{"formula": "Mg5Au4Zn4", "sg": "I4/m", "xc": "DFT (r2SCAN)", "E_f [eV/atom]": -0.39}
{"formula": "Cu(VO)₂(PO₄)₂", "sg": "P2₁/c", "xc": "hybrid DFT (HSE06)", "calculated minimum direct energy gap [eV]": 2.77}
{"formula": "Sr2FeNbO6", "sg": "Fm-3m", "case": "(100) surface, ending in FeNbO4 over Sr2O2, from the bulk band edges", "xc": "hybrid DFT (HSE06)", "surface electron affinity (EA) [eV]": 3.37}
{"formula": "NaPdH₃", "sg": "Pm3̄m", "xc": "DFT (r2SCAN)", "palladium 4d occupation number per atom": 9.2, "EF-referenced center of mass of the occupied Pd 4d partial DOS [eV]": -3.89, "hydrogen 1s occupation number per atom": 1.3, "EF-referenced center of mass of the occupied H 1s partial DOS [eV]": -5.46}